Calculated properties

crystal, space group, system, theory, remark, result
orthorhombic Al₆P₂As₃Sb, "Pmm2, No. 25", "neutral aluminum vacancy (site 6 of 6), 24 atoms per supercell", r²SCAN, -, mean outward displacement of first-shell atoms from the defect site -0.322 angstrom; largest displacement magnitude among host-lattice atoms 0.487 angstrom
tetragonal Be₂GeSiAs₄, "I4̄, No. 82", conduction-band electrons, r2SCAN + spin-orbit coupling, "The undoped crystal's own electrons and holes change the coefficient by 10 μV/K or more up to 10¹⁸ per cm³ at 900 K, and the second set's often at heavier doping and lower temperature too. Those values hang on the gap, and on giving electrons and holes the same relaxation time. r2SCAN usually makes a gap too narrow. HSE06 gives these bands a gap of 1.15 eV", "S (900 K, doping 1e+18 cm⁻³) -393 μV K⁻¹; S (900 K, doping 1e+19 cm⁻³) -320 μV K⁻¹; S (900 K, doping 1e+20 cm⁻³) -160 μV K⁻¹"
monoclinic URb₂O₂Se₂, "C2/m, No. 12", -, r2SCAN+rVV10, -, average QTAIM atomic volume of Rb 27.2 Å3; average QTAIM atomic volume of U 17.3 Å3; average QTAIM atomic volume of O 16.9 Å3; average QTAIM atomic volume of Se 39.4 Å3
CaCdPH, P63mc, -1% biaxial strain in the (0001) plane, GGA-PBEsol, -, calculated minimum direct band gap 1.631 eV